First-principles data

Cr3K2Cl2F6 (space group P2_1/c)
functional: r2SCAN+U
elastic constant C44: 22.0 GPa
elastic constant C55: 23.9 GPa
elastic constant C66: 19.9 GPa
elastic constant C15: -5.0 GPa
elastic constant C25: -3.8 GPa
elastic constant C35: -19.8 GPa

Nb5Ge (space group Cmmm)
functional: DFT-r2SCAN
volume: 17.5 Å^3/atom

Au2PdCa5 (space group Pbam)
functional: DFT-r2SCAN
volume-normalised absorption cross-section of a small spherical particle in water over 400–700 nm: 49 μm²/μm³
volume-normalised absorption cross-section of a small spherical particle in water over 700–1350 nm: 5.4 μm²/μm³

Bi2Ni2La (space group P4/nmm)
functional: DFT-r2SCAN
g(EF): 0.46 per eV per atom

AuAlSeS (space group P2)
functional: DFT-PBEsol
CBM effective mass: 0.31 mₑ

Sn4GeSe6 (space group C2/m)
functional: GAM
volume: 32.0 Å^3/atom

CaRa3F8 (space group I4/mmm)
functional: DFT-HSE06
computed bandgap: 7.72 eV

Rh4RaO8 (space group R-3m)
functional: DFT-r2SCAN
computed fundamental gap including spin–orbit effects: 0.00 eV

La6TeO12 (space group R-3)
functional: DFT-r2SCAN
Te 5p electron count per atom (filled states): 1.3
DOS-weighted average of E − E_VBM over occupied Te 5p states: -4.70 eV
O 2p electron count per atom (filled states): 4.8
DOS-weighted average of E − E_VBM over occupied O 2p states: -1.39 eV

Na3Ca2BiO6 (space group Fddd)
functional: DFT-HSE06
computed bandgap: 3.35 eV

half-Heusler SnAuMn, neutral missing gold atom, Au-rich limit
functional: DFT-r2SCAN
energy of formation: 1.66 eV

CaZrPt2Al (space group I-4m2)
functional: DFT-PBEsol
volume: 20.4 Å^3/atom

Al2MgCaO5 (space group Cm)
functional: sX-LDA
computed bandgap: 4.46 eV

LaYO3 (space group Imma), +2% biaxial strain in the (100) plane, other dimensions held
functional: DFT-HSE06
average nearest-neighbour interatomic distance: 2.289 Å
distance from lanthanum to the closest atom in its first coordination shell: 2.353 Å
maximum first-shell bond length around lanthanum: 2.480 Å

AlAg3Mg4 (space group P4/mmm)
functional: DFT-r2SCAN
remark: metallic, and in good metals electrons carry most of the heat
B/G: 2.60
longitudinal sound velocity: 4.44 km/s
transverse sound velocity: 2.24 km/s
mean sound speed: 2.51 km/s
Debye temp.: 284 K
κ_min: 0.72 W/m-K

Pbca HfO2(001) deposited on P4_2/nmc HgI2(001)
functional: r2SCAN+rVV10 with HSE06 band edges
band offset VBM(film) − VBM(substrate): -2.00 eV
band offset CBM(film) − CBM(substrate): 2.25 eV